Calculated properties

An atomically thin sheet of BiSbSeTe2 (R3m, no. 160) (thickness of 2 layers) was studied in PET-OMat-S+D3(BJ) (machine-learned potential), where its cleavage energy equals 0.40 J m-2. An atomically thin sheet of HfTiS2Se2 (Pm, no. 6) (thickness of 2 layers) was studied in PBE+D3(BJ), where its cleavage energy equals 0.49 J m-2. Within MACE-MPA-0+D3(BJ) (machine-learned potential), an atomically thin sheet of TeCrO6 (Pm, no. 6) (thickness of 2 layers) is found to have a cleavage energy of 0.22 J m-2. Within r2SCAN+D3(BJ), an atomically thin sheet of TiPtSe2Te2 (Cm, no. 8) (thickness of 2 layers) is found to have a cleavage energy of 0.43 J m-2. Within optB88-vdW, an atomically thin sheet of PtPBr (P3m1, no. 156) (thickness of 5 layers) (remark: doubtful: it includes the strain energy of another functional's geometry) is found to have a cleavage energy of 0.30 J m-2. Within PBE+D3(BJ), an atomically thin sheet of lead(II) oxide (PbO) (Pmn2_1, no. 31) (thickness of 2 layers) is found to have a cleavage energy of 0.42 J m-2. An atomically thin sheet of Sn2GeSe6 (P-31m, no. 162) (thickness of 3 layers) was studied in SevenNet-0+D3(BJ) (machine-learned potential), where its cleavage energy equals 0.30 J m-2. An atomically thin sheet of Bi2Te2Se (R-3m, no. 166) (1 monolayer) was studied in PBE+D3(BJ), where its cleavage energy equals 0.44 J m-2. A sheet of Bi3Se4 (R-3m) (2 layers) was studied in PBE+D3(BJ) (remark: doubtful), where its cleavage energy equals 0.39 J m-2. An atomically thin sheet of In5GaTe2Se4 (Cm, no. 8) (1 monolayer) was studied in PBE+D3(BJ), where its cleavage energy equals 0.31 J m-2. Within PBE+D3(BJ), an atomically thin sheet of titanium disulfide (TiS2) (P-3m1, no. 164) (thickness of 2 layers) is found to have a cleavage energy of 0.56 J m-2. An atomically thin sheet of boron nitride (BN) (P-6m2, no. 187) (thickness of 4 layers) was studied in rVV10, where its cleavage energy equals 0.47 J m-2.